crystal & space group & theory & result \\
\hline
CsLiFeCrV$_{2}$O$_{9}$ & P2$_{1}$/m, no. 11 & DFT-r2SCAN & spin-spiral energy gain over the lowest collinear state 0.0 meV per magnetic atom; proportion of the spin-twist energy penalty cancelled by competing interactions 70 %; angular deviation δθ from collinearity for the nearest twisted spin pair in the magnetic spiral 0.00 degrees; turn angle per unit length of the magnetic spiral 0 ° per nm \\
CoFeInO$_{4}$ & R3m, no. 160 & r2SCAN+U & spin-spiral energy gain over the lowest collinear state 6.1 meV per magnetic atom; turn angle per unit length of the magnetic spiral 369 ° per nm; real-space periodicity of the spiral magnetic order 10 Å; angular deviation δθ from collinearity for the nearest twisted spin pair in the magnetic spiral 62 degrees \\